Simulation summary

Compound & Functional & Unit cell volume (Z = 8) [Å³] & Volume per atom [Å³] \\
\hline
spinel ZnCr2S4 & DFT (PBEsol) & 964.5 & 17.22 \\